Q: What does DFT-r2SCAN give for Sr$_2$Ag$_2$In (space group C2/c, No. 15)?
A: The absorption of a small sphere in water (400 to 700 nm) is 36 μm²/μm³ and the absorption of a small sphere in water (700 to 1350 nm) is 5.2 μm²/μm³.

Q: What does DFT-r2SCAN give for Ni9Ge2As (space group P4/mmm)?
A: The absorption of a small sphere in water (400 to 700 nm) is 17 μm²/μm³ and the absorption of a small sphere in water (700 to 1350 nm) is 2.1 μm²/μm³.

Q: What does DFT-r2SCAN give for Hf2Ga (space group P63/mmc)?
A: The absorption of a small sphere in water (400 to 700 nm) is 12 μm²/μm³ and the absorption of a small sphere in water (700 to 1350 nm) is 5.4 μm²/μm³.

Task: estimate the DFT-r2SCAN result for Ba2Mg5In5 (space group Pmmm).
Answer: absorption of a small sphere in water (400 to 700 nm) 15 μm²/μm³ and absorption of a small sphere in water (700 to 1350 nm) 4.7 μm²/μm³